Simulation summary

Ba8RhIn2 in C2/m / r2SCAN meta-GGA / number of 5p electrons per indium atom in filled states: 3.6 / occupied In 5p band centre relative to E_F: -0.76 eV
RbBiCr2O8 in Pnna / r2SCAN meta-GGA / number of 3d electrons per chromium atom in filled states: 3.9 / Cr 3d-band center vs. VBM (occupied states): -3.64 eV / number of 2p electrons per oxygen atom in filled states: 4.7 / O 2p-band center vs. VBM (occupied states): -2.11 eV
ScAgZnSn in Pmmm / r2SCAN meta-GGA / number of 3d electrons per scandium atom in filled states: 2.1 / occupied Sc 3d band centre relative to E_F: -1.73 eV / number of 4d electrons per silver atom in filled states: 9.8 / occupied Ag 4d band centre relative to E_F: -5.11 eV / number of 3d electrons per zinc atom in filled states: 10 / occupied Zn 3d band centre relative to E_F: -7.40 eV
Zr2AlAs in Amm2 / r2SCAN meta-GGA / number of 4p electrons per arsenic atom in filled states: 3.7 / occupied As 4p band centre relative to E_F: -4.75 eV
KBaAs in P6_3/mmc / r²SCAN+rVV10 / number of 4p electrons per arsenic atom in filled states: 4.9 / As 4p-band center vs. VBM (occupied states): -1.29 eV
Rb2LiAlF6 in R-3m / r2SCAN meta-GGA / number of 4p electrons per rubidium atom in filled states: 5.9 / Rb 4p-band center vs. VBM (occupied states): -6.45 eV / number of 3p electrons per aluminum atom in filled states: 0.5 / Al 3p-band center vs. VBM (occupied states): -2.80 eV / number of 2p electrons per fluorine atom in filled states: 5.8 / F 2p-band center vs. VBM (occupied states): -1.32 eV
C13H12N4O2 in P21/m / r²SCAN+rVV10 / number of 2p electrons per carbon atom in filled states: 2.6 / C 2p-band center vs. VBM (occupied states): -5.50 eV / number of 1s electrons per hydrogen atom in filled states: 0.7 / H 1s-band center vs. VBM (occupied states): -6.23 eV / number of 2p electrons per oxygen atom in filled states: 4.4 / O 2p-band center vs. VBM (occupied states): -4.17 eV
La4Ag3In2 in C2/m / r2SCAN meta-GGA / number of 5d electrons per lanthanum atom in filled states: 2.2 / occupied La 5d band centre relative to E_F: -1.78 eV / number of 4f electrons per lanthanum atom in filled states: 0.1 / occupied La 4f band centre relative to E_F: -1.37 eV / number of 4d electrons per silver atom in filled states: 9.7 / occupied Ag 4d band centre relative to E_F: -5.10 eV